DFT results

According to r2SCAN, Sr2Pd6Cu3Ag (P-6m2) has a calculated bandgap energy of 0.00 eV.